Sc₆Cu₅Ag (Cmmm) was studied in DFT-r2SCAN, where its nearest neighbours (Sc–Cu) equals 2.77 Å and its nearest neighbours (Sc–Ag) equals 2.86 Å.
ScZr₄N₅ (I4/m) was studied in DFT-r2SCAN, where its shear modulus equals 167 GPa, its Young's modulus equals 411 GPa, its Poisson ratio equals 0.23, its density equals 6.69 g/cm³, its hydrostatic bulk modulus equals 255 GPa and its universal anisotropy index equals 0.16.
Within DFT-r2SCAN, Cu₃VTe₃Se (R3m) is found to have an isochoric specific heat at 298 K of 0.268 J/(g K).
Within DFT-r2SCAN, Sc₃ZnO (Cmcm) is found to have a highest phonon energy of 49 meV.
In replacing Cd in ordered Cd₀.₈₇₅Zn₀.₁₂₅Te (F4̄3m) was studied in a hydrogen-like model (on r2SCAN+rVV10's band mass) (remark: a hydrogen-like estimate), where its defect's donor level, below the conduction-band bottom equals 0.01 eV and its defect's deepest level, from the nearer band edge equals 0.01 eV.
Within HSE06 with spin–orbit coupling, the CdS₀.₂₅Se₀.₄₃₇₅Te₀.₃₁₂₅/gallium antimonide heterojunction on GaSb(110) is found to have a hole barrier from the first layer into the second of -1.12 eV, a theoretical first layer's gap of 1.17 eV and a theoretical second layer's gap of 0.593 eV.
LaBiTe (P4/nmm) was studied in DFT-r2SCAN, where its net magnetic moment equals 0.00 μB/atom.
Within DFT-r2SCAN, SrHfP₂ (R3m) is found to have a permittivity at 633 nm (ε1) of 2.4 and a permittivity at 633 nm (ε2) of 15.
KHfS₃ (C2/c) was studied in r2SCAN+rVV10, where its hole mass (along [10−1]) equals 4.3 m_e and its hole mass (at 28° from the normal to the ab plane) equals 14 m_e.
RbBaFe₂Cl₈ (C2/m) was studied in r2SCAN+U+rVV10, where its quadrupole coupling size (Ba) equals 74.3 MHz, its highest NQR line (Ba) equals 37.3 MHz, its field gradient Vzz (Fe) equals 11.7 ×10²¹ V/m² and its field gradient's asymmetry (Fe) equals 0.23.
Pd₃In₈Ga (Pm3̄m) was studied in DFT-r2SCAN, where its reflectance (450 nm) equals 75 %, its reflectance (550 nm) equals 73 %, its reflectance (633 nm) equals 71 % and its reflectance (650 nm) equals 70 %.
Within PBEsol+SOC, Na₂TeBr₆ (Fm3̄m) is found to have a hole mass (harmonic mean over directions) of 1.410 m_e.
Zn2CdHgS3Se (Amm2) (+0.75% biaxial strain in the (100) plane) was studied in DFT-r2SCAN, where its lowest optical phonon at the zone centre (negative if imaginary) equals 28.05 cm⁻¹.
La₃Pd₇Ag₂ (R3̄m) was studied in DFT-r2SCAN (remark: metallic, and in good metals electrons carry most of the heat), where its bulk over shear modulus equals 3.93, its longitudinal sound speed equals 3.99 km/s, its transverse sound speed equals 1.74 km/s, its mean sound speed equals 1.96 km/s, its Debye temperature equals 217 K and its minimum lattice thermal conductivity equals 0.57 W/(m K).
A Si vacancy in Ca₃SiO (Imma) was studied in r2SCAN with HSE06 band edges (remark: further charges may be stable), where its transition level above valence band (+2/+1) equals 0.58 eV, its transition level below conduction band (+2/+1) equals 0.01 eV, its transition level above valence band (+1/0) equals 0.59 eV and its transition level below conduction band (+1/0) equals 0.00 eV.
Within DFT-HSE06, TlSr₂MnO₅ (P4/mmm) is found to have a theoretical least direct gap of 2.52 eV and a theoretical band gap with spin-orbit coupling of 2.12 eV.
Within DFT-HSE06, SrHfV₂O₈ (C2/m) is found to have an electronic permittivity of 3.41, a refractive index of 1.85, a birefringence of 0.076, a reflectance below the gap of 0.089 and an electronic polarisability of 19.6 Å³ per formula unit.
Within DFT-r2SCAN, Rb₂PtH₄ (P4₂/mnm) is found to have a mean Bader basin volume (Rb) of 29.6 Å³, a mean Bader basin volume (Pt) of 31.0 Å³ and a mean Bader basin volume (H) of 11.1 Å³.
Within SevenNet-l3i5 (machine-learned potential), In₇PBi₄Sb₂ (R3m) is found to have a volume of 37.4 Å³/atom.
Na₂Co₃O₆ (C2/m) was studied in r2SCAN+U, where its hole mass (along b) equals 5.2 m_e, its hole mass (at 3° from the normal to the bc plane) equals 11 m_e and its hole mass (at 3° from c) equals 32 m_e.
YCuMnTe₃ (Cmcm) was studied in r2SCAN+rVV10, where its electrons per atom (filled shells, Y 4d) equals 2.0, its electrons per atom (filled shells, Cu 3d) equals 9.8, its band centre from the valence band top (filled shells, Cu 3d) equals -2.95 eV, its electrons per atom (filled shells, Mn 3d) equals 5.4, its band centre from the valence band top (filled shells, Mn 3d) equals -3.74 eV and its electrons per atom (filled shells, Te 5s) equals 1.8.
RbK₂F₃ (Immm) was studied in HSE06+BSE, where its binding energy of the lowest direct exciton equals 1.708 eV, its energy of the lowest bright exciton equals 5.435 eV and its refractive index at 589 nm with excitons equals 1.490.
La3Fe2Ga9 (Immm) was studied in DFT-r2SCAN, where its formation energy equals -0.49 eV/atom.
Sn replacing Sb in BiSbTe₃ (R3m) (growth conditions most conducive to defect formation) was studied in r2SCAN+rVV10 with HSE06 band edges, where its formation energy with Fermi level in mid gap equals -0.08 eV.